Simulation summary

Crystal	Symmetry	Theory	Remark	Result
rhombohedral Pr₃Pt₂	R3̄, #148	r²SCAN	4f levels left out	energy above hull 9 meV/atom; states at Fermi level 0.91 per eV per atom; unenhanced Sommerfeld coefficient 10.70 mJ/(mol K²); density 9.93 g/cm³; formation energy with spin-orbit coupling -0.982 eV/atom
rhombohedral Y₃Fe₇Al₂	R3̄m, #166	r²SCAN	-	energy above hull 39 meV/atom; cohesive energy 4.48 eV/atom; states at Fermi level 0.64 per eV per atom; unenhanced Sommerfeld coefficient 18.0 mJ/(mol K²); density 6.06 g/cm³